1. rhombohedral HgIn4P4S in R3m: r2SCAN+rVV10 vibrational free energy (50 K) 35 meV/atom, vibrational free energy (100 K) 30 meV/atom, vibrational free energy (200 K) 9 meV/atom, vibrational free energy (298 K) -22 meV/atom, vibrational free energy (600 K) -159 meV/atom, vibrational free energy (1000 K) -399 meV/atom
2. monoclinic AgGa(SO4)2 in C2/m, hole-type charge carriers: r2SCAN with spin–orbit coupling (remark: The holes are so heavy that they may hop rather than move in bands, which the calculation assumes) highest power factor over relaxation time (300 K) 12 ×10¹⁰ W/(m K² s), highest power factor over relaxation time (600 K) 10 ×10¹⁰ W/(m K² s), highest power factor over relaxation time (900 K) 9.1 ×10¹⁰ W/(m K² s)
3. Na2YPaTe4 in P2/m: DFT-HSE06 calculated band gap 0.00 eV
4. a-Y2O3, missing O atom, mean of the individual site values: DFT-HSE06 (remark: this method missed its lab check; a learned potential made the glass; often inside a band) vertical level above valence band (charge +1 to 0) 5.18 eV, vertical level below conduction band (charge +1 to 0) 0.02 eV
5. tetragonal zinc orthotitanate: DFT-r2SCAN electron Frohlich coupling 3.07, electron polaron binding 237 meV, electron polaron mass 3.7 m_e, hole Frohlich coupling 3.52, hole polaron binding 273 meV, hole polaron mass 6.6 m_e
6. WSiO5 in C2/c, (110) surface, ending in Si over 2 O, from the bulk band edges: DFT-HSE06 surface ionization energy 9.25 eV
7. LiZrRhSn in F-43m: DFT-PBEsol elastic constant C44 95.39 GPa, Poisson's ratio (Hill average) 0.275, longitudinal speed of sound in a polycrystal 5.379 km/s, transverse speed of sound in a polycrystal 2.995 km/s, elastic Debye temperature 391.1 K
8. rhombohedral Sn4Bi2Sb (tin bismuth antimonide) in R-3m: r2SCAN+rVV10 resistivity times mean free path along worst axis 21.2 ×10⁻¹⁶ Ω m²
9. monoclinic Ca-Rh-Bi compound Ca3Rh2Bi4 in C2/m: r2SCAN+rVV10 states at Fermi level with spin-orbit coupling 0.49 per eV per atom
10. cubic Cu6PaO8Cl in Fm-3m: r2SCAN shifted to the HSE06 gap onset of direct absorption at 10 per μm 3.31 eV, direct absorption at 589 nm 0.00 per μm, efficiency of an ideal solar cell 0.5 μm thick by direct absorption 2.1 %
11. monoclinic Zr2TiPd4As4 (zirconium titanium palladium arsenide) in Pm, electrons as charge carriers: r2SCAN with spin–orbit coupling (remark: The undoped crystal's own electrons and holes change the coefficient by 10 μV/K or more up to 10²¹ per cm³ at 300 K, up to 10²¹ at 600 K and up to 10²¹ at 900 K, and the second set's often at heavier doping and lower temperature too. Those values, of which some even have their sign reversed, hang on the overlap, and on giving electrons and holes the same relaxation time. r2SCAN can close a real gap. HSE06 gives these bands no gap) highest power factor over relaxation time (300 K) 0.93 ×10¹⁰ W/(m K² s), highest power factor over relaxation time (600 K) 2.0 ×10¹⁰ W/(m K² s), highest power factor over relaxation time (900 K) 1.2 ×10¹⁰ W/(m K² s)
12. tetragonal ScIrFeB2 (scandium iridium iron boride) in I-4m2: DFT-PBEsol lowest optical phonon at the zone centre (negative if imaginary) 187.9 cm⁻¹
13. ferroelectric LiTaO3 in R3c, La on Li's site: DFT-HSE06 (remark: further charges may be stable) transition level above valence band (+2/+1) 4.64 eV, transition level below conduction band (+2/+1) 0.77 eV
14. tetragonal Pt-Pd compound Pt2Pd in I4/mmm: DFT-r2SCAN density of states within about 0.2 eV of the Fermi level 1.816 states/eV per atom, mean Fermi velocity 3.436 10⁵ m/s, Drude plasma energy (mean over directions) 7.656 eV, Drude plasma energy (in the basal plane) 7.697 eV, Drude plasma energy (along c) 7.574 eV, resistivity times mean free path, ρλ (mean over directions) 4.335 10⁻¹⁶ Ω m²
15. tetragonal Mg2Pt5CuB2 (magnesium platinum copper boride) in P4/mbm: DFT-r2SCAN absorption of a small sphere in water (400 to 700 nm) 17 μm²/μm³, absorption of a small sphere in water (700 to 1350 nm) 4.5 μm²/μm³
16. monoclinic BaSrLa2Se4 (barium strontium lanthanum selenide) in P2/m: r2SCAN+rVV10 absorption of a small sphere in water (400 to 700 nm) 9.3 μm²/μm³, absorption of a small sphere in water (700 to 1350 nm) 29 μm²/μm³
17. YAlO3 in Pnma, +1% biaxial strain in the (001) plane, other dimensions held: SCAN calculated band gap 6.32 eV
18. tetragonal NaScTe4 (sodium scandium telluride) in P4/nbm: r2SCAN+rVV10 field gradient Vzz (Na) 0.057 ×10²¹ V/m², field gradient's asymmetry (Na) 0.00, quadrupole coupling size (Na) 0.144 MHz, highest NQR line (Na) 0.072 MHz, field gradient Vzz (Sc) 1.33 ×10²¹ V/m², field gradient's asymmetry (Sc) 0.00
19. P63/mmc WSe2(0001) on R-3m Bi2GeTe4(0001): r2SCAN+rVV10 work of separation 0.270 J/m², shortest distance across 3.59 Å, interface dipole -0.0204 eV
20. tetragonal Zr-Rh-Cu compound ZrRh2Cu in P4/mmm: DFT-PBEsol elastic Debye temperature 404.2 K
21. monoclinic CuAs2 (copper arsenide) in P21/c: DFT-r2SCAN electrons per atom (filled shells, Cu 3d) 9.8, band centre from the valence band top (filled shells, Cu 3d) -2.65 eV, electrons per atom (filled shells, As 4s) 1.7, band centre from the valence band top (filled shells, As 4s) -11.28 eV, electrons per atom (filled shells, As 4p) 3.5, band centre from the valence band top (filled shells, As 4p) -3.85 eV
22. hexagonal Ta2Nb3VN6 (tantalum niobium vanadium nitride) in P-6m2, Pb substituting for Nb (site 2 of 2), 1 of 12 replaced: DFT-r2SCAN lattice constant a 2.954 Å, lattice constant c 16.68 Å, mean distance from the doped site to its 6 nearest neighbours 2.419 Å, change in volume per atom 1.824 %
23. KHCO2 in Cmcm: DFT-r2SCAN mean Bader basin volume (K) 19.5 Å³, mean Bader basin volume (H) 6.6 Å³, mean Bader basin volume (C) 6.7 Å³, mean Bader basin volume (O) 17.8 Å³
24. Cs2Na2NpSe4 in C2/m: r2SCAN+rVV10 shifted to the HSE06 gap refractive index at 589 nm (at 5° from c) 2.15, refractive index at 589 nm (nearly perpendicular to the bc plane) 2.32, refractive index at 589 nm (along b) 2.38